{"compound": "O8SiZr3", "space_group": "#121", "system": "(001) surface", "method": "r²SCAN+rVV10", "surface electron affinity (semilocal DFT) [eV]": 3.43, "E_vac − E_VBM (semilocal DFT) [eV]": 7.95}
{"compound": "O6Sn3W", "space_group": "#15", "system": "(001) surface", "method": "r²SCAN+rVV10", "surface electron affinity (semilocal DFT) [eV]": 3.97, "E_vac − E_VBM (semilocal DFT) [eV]": 6.06}